HISS run on F6KRhSr in P312, trigonal finished: atomic volume = 16.6 Å3/atom
r2SCAN shifted to the HSE06 gap run on TlGdW2O8 in P-3m1 finished: refractive index for 589 nm light polarised normal to the c axis = 1.85, real part of the refractive index for E ∥ c at 589 nm = 1.90
r2SCAN+rVV10 run on Cmcm SrSn (111) covered by I4/mmm indium (001), lattice match 4 finished: separation work = 0.995 J m⁻², smallest cross-interface atomic separation = 2.99 Å, work function difference (In minus SrSn) = 0.567 eV
r2SCAN meta-GGA run on AgN2P in I-42d, tetragonal finished: theoretical minimum vertical gap between the valence and conduction bands = 3.09 eV
r2SCAN+rVV10 with HSE06 band edges run on Ga2Te3 in Cc, monoclinic, Ga_i finished: emission linewidth at 300 K for electron capture by the +3 charge state = 0.23 eV
r2SCAN+U run on BaMn2O5Y in P4/nmm, tetragonal finished: nearest-neighbour Mn–O distance = 1.94 Å, nearest-neighbour Y–O distance = 2.42 Å, nearest-neighbour Ba–O distance = 2.78 Å
TASK run on CaO3Ti in P4/mbm, tetragonal finished: hole conductivity effective mass (directional harmonic mean) = 1.167 m_e, median photon energy hν for optical transitions = 7.004 eV
r2SCAN+rVV10 run on SSn in P6_3mc, hexagonal finished: average Bader volume of Sn = 25.9 Å3, average Bader volume of S = 28.4 Å3
HSE06+D3 run on Al2BeCsSbTe3 in C222_1, orthorhombic finished: net spin moment = 0.00 μB/atom
PET-MAD-S 1.6 (machine-learned potential) run on AlIrRhW in I4/mmm, tetragonal finished: bulk modulus B0 = 227 GPa
r2SCAN meta-GGA run on Pt6Y5Zr in Immm, orthorhombic finished: theoretical band gap = 0.00 eV
r2SCAN meta-GGA run on CuS2SeSnY in Cmcm, orthorhombic finished: theoretical minimum vertical gap between the valence and conduction bands = 1.64 eV, theoretical band gap with SOC = 1.21 eV
GGA-PBEsol run on CN2VW2 in Amm2, orthorhombic finished: lowest zone-center optical phonon frequency (negative if imaginary) = 139.2 cm⁻¹, electron-phonon coupling strength λ = 0.348, mean free path of electrons at 300 K = 8.230 nm
r2SCAN with HSE06 band edges run on Bi2ScGaO6 in P21/c, Bi vacancy, in the growth that favours it most finished: ΔEf(q = +1) with the Fermi energy at the VBM = 3.63 eV, ΔEf(q = -3) with the Fermi energy at the VBM = 5.07 eV
r2SCAN meta-GGA run on MnNbRuTi in P4mm, tetragonal finished: R(450 nm) = 60 %, R(550 nm) = 62 %, R(633 nm) = 59 %, R(650 nm) = 59 %
rVV10 run on Ni2S3Se in P-3m1, trigonal, isolated sheet, 2 layers finished: energy of cleavage = 0.66 J m⁻²